DFT results

## MoHfS₄ [Cmmm]
r2SCAN meta-GGA results
cell volume (Z = 2): 247.7 Å³
volume per atom: 20.64 Å³

## ordered Li₂TlI₀.₅Cl₂.₅ [I4̄2m]
GGA-PBEsol results
cell volume: 580.4 Å³
number of atoms in the cell: 24

## BaIn2Pb2Sb2 [R-3m]
r2SCAN meta-GGA results
cell volume (hexagonal axes, Z = 3): 789.4 Å³

## Hg₂TeO₅ [Pna2₁]
r2SCAN meta-GGA results
cell volume (32 atoms): 436.2 Å³
volume per atom: 13.63 Å³

## cubic TiS₂ [Fd3̄m]
GFN1-xTB (tight binding) results
cell volume: 901.4 Å³
number of formula units Z: 16

## Mg₄As₂O [I4/mmm]
HSE06 hybrid DFT results
cell volume (Z = 2): 230.4 Å³

## RbCaInP₂ [P4̄m2]
PET-MAD-S 1.6 (machine-learned potential) results
cell volume: 172.2 Å³
number of atoms in the cell: 5
volume per atom: 34.43 Å³

## Hg9Cd9Zn2Te4S16 [P-4]
r2SCAN+rVV10 results
cell volume: 1046 Å³
number of formula units Z: 1

## Y₂O₃ [P4̄2₁c]
MACE-MPA-0 (machine-learned potential) results
cell volume: 369.6 Å³
number of formula units Z: 4

## TaCo₂B₂ [I4/mmm]
r2SCAN meta-GGA results
cell volume (10 atoms): 94.70 Å³

## MoSbF₆ [R3̄]
r2SCAN meta-GGA results
cell volume (hexagonal axes, 24 atoms): 370.9 Å³

## Sr₂GeP₄ [Fdd2]
r2SCAN meta-GGA results
cell volume: 1386 Å³
number of atoms in the cell: 56

## Pt₂CdZn [P4/mmm]
r2SCAN meta-GGA results
cell volume: 62.20 Å³
number of formula units Z: 1

## BaPtO₃ [P6₃mc]
GGA-PBEsol results
cell volume (Z = 2): 154.2 Å³
volume per atom: 15.42 Å³

## PdNiGe₂ [Pmc2₁]
GGA-PBEsol results
cell volume (Z = 2): 115.6 Å³

## ordered AgSbSe₁.₇₅S₀.₂₅ [R3m]
GGA-PBEsol results
cell volume (hexagonal axes): 1080 Å³
number of atoms in the cell: 48

## Rb2HfBr4I2 [C2/m]
rSCAN results
cell volume: 684.2 Å³
number of atoms in the cell: 18
volume per atom: 38.01 Å³

## RbWO₃ [Pm3̄m]
r2SCAN+rVV10 results
cell volume: 62.00 Å³
number of atoms in the cell: 5

## ordered RbAlSe₁.₅S₀.₅ [P1]
MACE-MPA-0 (machine-learned potential) results
cell volume (8 atoms): 256.6 Å³

## ordered K₀.₅Li₀.₅MgH₃ [P3̄1m]
HSE06 hybrid DFT results
cell volume (10 atoms): 140.8 Å³
volume per atom: 14.08 Å³

## CaOs₂P₂ [I4/mmm]
r2SCAN meta-GGA results
cell volume (Z = 2): 162.3 Å³

## LaAgOSe [P4/nmm]
r2SCAN meta-GGA results
cell volume: 160.6 Å³
number of atoms in the cell: 8
volume per atom: 20.08 Å³

## Zr₄Pt₇Ge₆ [Im3̄m]
GGA-PBEsol results
cell volume: 563.0 Å³
number of atoms in the cell: 34
volume per atom: 16.56 Å³

## α-ZnCl₂
GGA-PBEsol results
cell volume: 306.6 Å³
number of formula units Z: 4
volume per atom: 25.55 Å³